DFT results

At the r2SCAN+U+rVV10 level, MnO in #194 shows a total magnetization per formula unit of 0.00 μB.
According to HSE06, Fe$_{5}$PdPt$_{4}$ in #123 (remark: another spin order may be lower) has a total magnetization per formula unit of 18.03 μB.
According to r2SCAN+rVV10, the iron cobalt germanide FeCoGe4 in Cmmm, orthorhombic has a total magnetization per formula unit of 1.00 μB.
At the HSE06 level, full-Heusler MnRh$_{2}$Sb in #225 shows a total magnetization per formula unit of 6.01 μB.
According to r2SCAN, LiYAl2 in Fm-3m has a total magnetization per formula unit of 0.00 μB.
At the r2SCAN level, IrLi$_{2}$Tl in #225 shows a total magnetization per formula unit of 0.00 μB.
At the r2SCAN level, Co$_{2}$FeNi$_{4}$Pd in #115 (remark: another spin order may be lower) shows a total magnetization per formula unit of 9.82 μB.
At the PBE+rVV10L level, FeGeTa in #189 shows a total magnetization per formula unit of 0.15 μB.
According to HISS, Co$_{4}$Ni$_{5}$ in #139 has a total magnetization per formula unit of 11.58 μB.
According to r2SCAN, BCErNi in #129 (remark: 4f moments left out) has a total magnetization per formula unit of 0.00 μB.
According to HSE06, CsO$_{8}$Ta$_{3}$ in #166 has a total magnetization per formula unit of 0.00 μB.
At the TM level, L21 AlCo$_{2}$Nb shows a total magnetization per formula unit of 2.0 μB.